Simulation summary

Mg$_2$TlGaI$_8$ (Cmmm) by PBEsol -> unit cell volume 880.0 Å³, number of atoms in the cell 24, volume per atom 36.67 Å³
BaSrO4 (Cmmm) by r2SCAN -> unit cell volume 184.4 Å³, number of atoms in the cell 12, volume per atom 15.37 Å³
RbPbF$_3$ (R3c) by HSE06 -> unit cell volume (hexagonal axes, 30 atoms) 642.9 Å³
NbO (Pm-3m) by HSE06 -> unit cell volume (6 atoms) 73.78 Å³
DyNiIn (P$\bar{6}$2m) by r2SCAN -> unit cell volume (Z = 3) 178.0 Å³
normal spinel MgAl$_2$O$_4$ by revPBE+D3 -> unit cell volume (Z = 8) 532.6 Å³
LaAg$_2$Zn (R$\bar{3}$m) by N12 -> unit cell volume (hexagonal axes) 267.9 Å³, number of atoms in the cell 12
C$_{11}$H$_{13}$N$_5$O$_5$ (P1) by r2SCAN+rVV10 -> unit cell volume 563.0 Å³, number of atoms in the cell 68
Ti$_2$Ta$_5$Nb (I4/mmm) by r2SCAN -> unit cell volume (16 atoms) 284.1 Å³
BiSbSTe2 (R3m) by LDA -> unit cell volume (hexagonal axes, Z = 3) 425.3 Å³
SrLaTl2 (P4/mmm) by r2SCAN -> unit cell volume 129.5 Å³, number of formula units Z 1
Rb$_2$MoCl$_4$ (P4/mmm) by r2SCAN+U+rVV10 -> unit cell volume 227.2 Å³, number of atoms in the cell 7